* BaAuZnGe2 (space group I4mm): DFT-r2SCAN unit cell volume (10 atoms) 224.9 Å³, volume per atom 22.49 Å³
* SbAgF4 (space group R-3m): DFT-PBE unit cell volume (hexagonal axes, 18 atoms) 283.6 Å³, volume per atom 15.75 Å³
* CdZnSn2Sb4 (space group I-4): HISS unit cell volume (16 atoms) 522.3 Å³
* Zn6SeTe5 (space group R3): DFT-PBEsol unit cell volume (hexagonal axes, Z = 3) 969.2 Å³
* LiLu5S8 (space group P-1): DFT-r2SCAN unit cell volume (14 atoms) 318.1 Å³
* ZrTiRu2N4 (space group Pmmm): SevenNet-l3i5 (machine-learned potential) unit cell volume 84.87 Å³, number of formula units Z 1
* TaNbCo6 (space group P4/mmm): MACE-MPA-0 (machine-learned potential) unit cell volume 97.44 Å³, number of formula units Z 1, volume per atom 12.18 Å³
* Sr4CuO5 (space group P2/m): DFT-r2SCAN unit cell volume (Z = 2) 313.2 Å³
* CaPdRuSi2 (space group I-4m2): DFT-HSE06 unit cell volume (Z = 2) 167.8 Å³
* BaAcGaO4 (space group I4mm): DFT-PBEsol unit cell volume 202.4 Å³, number of formula units Z 2
* Li3TaS4 (space group I-43m): DFT-HSE06 unit cell volume 311.8 Å³, number of formula units Z 2, volume per atom 19.49 Å³
* Sc2OsAg (space group P4/mmm): DFT-PBEsol unit cell volume 71.22 Å³, number of atoms in the cell 4